Simulation summary

r2SCAN+U run on Li5Cr8Mo3O19 in P1 finished: maximum on-site magnetic moment = 2.41 μB, magnetic polarization J = 0.00 T, lowest energy among non-FM spin configurations, referenced to FM = -131 meV per magnetic atom
r2SCAN+U run on KFe2(PO4)2 in P21/c (remark: the magnetic order is undecided) finished: maximum on-site magnetic moment = 4.05 μB, magnetic polarization J = 0.00 T, lowest energy among non-FM spin configurations, referenced to FM = -15 meV per magnetic atom
r²SCAN run on Lu2NpSc2Pt5 in Cmcm finished: maximum on-site magnetic moment = 3.53 μB, magnetic polarization J = 0.00 T, abs(P(E_F)) = 0.0 %, lowest energy among non-FM spin configurations, referenced to FM = -10 meV per magnetic atom
r2SCAN+U run on Mn2TiO4 in Fddd finished: maximum on-site magnetic moment = 4.09 μB, magnetic polarization J = 0.00 T, lowest energy among non-FM spin configurations, referenced to FM = -35 meV per magnetic atom; vs experiment: Mn2TiO4 (inverse spinel, Fd-3m): saturation moment per atom 0.071 μB (0 K); Mn2TiO4 (α, P4122): ordered moment 4.8 μB (for Mn, Mn II and Mn III sites, neutron diffraction)
r²SCAN run on ScMgCo4 in F-43m finished: maximum on-site magnetic moment = 1.75 μB, magnetic polarization J = 0.81 T, abs(P(E_F)) = 62 %, lowest energy among non-FM spin configurations, referenced to FM = 86 meV per magnetic atom
r2SCAN+U run on LiLaVO4 in P4/nmm finished: maximum on-site magnetic moment = 0.70 μB, magnetic polarization J = 0.00 T, lowest energy among non-FM spin configurations, referenced to FM = -63 meV per magnetic atom
r²SCAN run on Na2SrNiF6 in P2_1/c (remark: the magnetic order is undecided) finished: maximum on-site magnetic moment = 1.72 μB, magnetic polarization J = 0.17 T, lowest energy among non-FM spin configurations, referenced to FM = 0.0 meV per magnetic atom
r2SCAN+U run on Na2FeGaO4 in R-3m (remark: the magnetic order is undecided) finished: maximum on-site magnetic moment = 4.02 μB, magnetic polarization J = 0.70 T, lowest energy among non-FM spin configurations, referenced to FM = 0.0 meV per magnetic atom
r2SCAN+rVV10 run on AgZnF4 in P2_1/c finished: maximum on-site magnetic moment = 0.52 μB, magnetic polarization J = 0.00 T, lowest energy among non-FM spin configurations, referenced to FM = -26 meV per magnetic atom
r²SCAN run on TiFeGe in Pnma finished: maximum on-site magnetic moment = 2.49 μB, magnetic polarization J = 0.55 T, abs(P(E_F)) = 43 %, lowest energy among non-FM spin configurations, referenced to FM = 44 meV per magnetic atom
r²SCAN run on Co9Ni7H4 in P-3m1 (remark: the magnetic order is undecided) finished: maximum on-site magnetic moment = 1.99 μB, magnetic polarization J = 1.21 T, abs(P(E_F)) = 56 %, lowest energy among non-FM spin configurations, referenced to FM = 0.0 meV per magnetic atom
r²SCAN run on SrEuRu4P4 in P4/mmm finished: maximum on-site magnetic moment = 6.79 μB, magnetic polarization J = 0.44 T, abs(P(E_F)) = 14 %, lowest energy among non-FM spin configurations, referenced to FM = 3 meV per magnetic atom